According to DFT (r2SCAN), NaBi2OsO6 [No. 146] has an electron density of states mass of 5.6 m_e, an effective density of conduction states at 300 K of 3.3e+20 per cm³, a distance to the next conduction band of its spin of 0.10 eV, a hole mass of 4.2 m_e, a hole density of states mass of 4.7 m_e and an effective density of valence states at 300 K of 2.6e+20 per cm³. According to DFT (r2SCAN), MgNiGa2 [Cmcm] has a plasma energy of 6.0 eV, a root mean square Fermi speed of 0.80 ×10⁶ m/s, a states of both spins at Fermi level of 0.33 per eV per atom, an electron phonon coupling lambda of 0.34, a transport electron phonon coupling of 0.34 and a phonon energy below which half of the transport coupling lies of 17 meV. According to DFT (LDA), ZnSiN2 [No. 166] (remark: doubtful: it includes the strain energy of another functional's geometry) has a formation energy of -0.67 eV per atom. At the r2SCAN+rVV10 level, Co2VTe6 [No. 12] shows a volume of 24.3 Å³ per atom. According to DFT (r2SCAN), TaMnRu2 [P4/mmm] has a density of 12.39 g/cm³, a mean distance to the nearest neighbour of 2.672 Å, a lattice constant a of 4.306 Å, a lattice constant c of 3.166 Å and a mean distance from the Ta site to its 14 nearest neighbours of 2.849 Å. At the hybrid DFT (HSE06) level, Pr4O4(AsO4)Br [P42/m] (remark: 4f levels left out) shows a theoretical least direct gap of 5.61 eV. According to DFT (r2SCAN), K2ReF8 [Pnma] has a nearest neighbours (Re–F) of 1.91 Å and a nearest neighbours (K–F) of 2.66 Å. At the hybrid DFT (HSE06) level, CdGe2Se2 [P-3m1] shows a magnetic moment of 0.00 μB per atom.